DFT results

[r2SCAN meta-GGA] Al4 C1 N2 O1 in I-42m: volume of the unit cell = 172.4 Å³, number of formula units Z = 2